DFT results

diffusion Monte Carlo on cohesion (with LDA's fixed nodes) run on rock salt calcium monosulfide (space group No. 225) finished: E_coh (DMC) = 4.84 eV per atom [measured: cohesive energy 228 kcal/mol, or 4.94 eV per atom (298 K)]
diffusion Monte Carlo on cohesion (with LDA's fixed nodes) run on rhombohedral ScSiTe3 (space group No. 148) finished: E_coh (DMC) = 3.96 eV per atom